Computed values

AM05 run on Ni3Pt2Ru3Mn2 [P4/mmm, No. 123] finished: net magnetic moment = 0.6 μB/atom
r2SCAN+U run on CuHgPuO5 [C2/c] finished: magnetisation = 0.096 T
r2SCAN with HSE06 band edges run on Nb3Sc11O24 [P1, No. 1], F dopant on an O site (F_O), site 1a at 0.31 0.76 0.12, in the growth that favours it most (remark: further charges may be stable) finished: formation energy with Fermi level in mid gap = -0.99 eV
GGA-PBEsol run on La3Ni2Ge2 [Immm] finished: net magnetic moment = 0.0 μB/atom
r2SCAN + SOC run on tetragonal AgTmTe2 (remark: The undoped crystal's own electrons and holes change the coefficient by 10 μV/K or more up to 10¹⁸ per cm³ at 900 K, and the second set's often at heavier doping and lower temperature too. Those values hang on the gap, and on giving electrons and holes the same relaxation time. r2SCAN usually makes a gap too narrow. In the DFT code and without spin-orbit coupling, HSE06 gives these bands a gap of 1.40 eV) finished: undoped Seebeck coefficient (600 K) = 141 μV/K, undoped Seebeck coefficient (900 K) = 67 μV/K
r2SCAN+rVV10 run on HfNa2Cl6 [R-3, No. 148] finished: quadrupole coupling size (Hf) = 156 MHz, highest NQR line (Hf) = 33.5 MHz, field gradient Vzz (Cl) = 5.55 ×10²¹ V/m², field gradient's asymmetry (Cl) = 0.06, quadrupole coupling size (Cl) = 11.0 MHz, highest NQR line (Cl) = 5.49 MHz
r²SCAN run on Pd2CaSr7O12 [R32, No. 155] finished: formation energy = -2.5 eV/atom
r2SCAN+U+rVV10 run on Cr2SrCs3Cl9 [C2, No. 5] finished: formation energy = -2.1 eV/atom